Computed values

monoclinic Al2SeSCl2 in #6 / MN12-SX / calculated min. direct gap: 4.873 eV / mh* (harmonic average over directions): 0.697 mₑ / median ħω of optical transitions: 8.868 eV
hexagonal BaCaPH in #186 / evGW0@PBEsol / calculated min. direct gap: 2.896 eV
Hf2S3Se in C2/m / r2SCAN+D3(BJ) / calculated min. direct gap: 1.197 eV
layered LiNbO2, +2.4% isotropic strain within the (11-20) plane / r2SCAN meta-GGA / calculated min. direct gap: 1.608 eV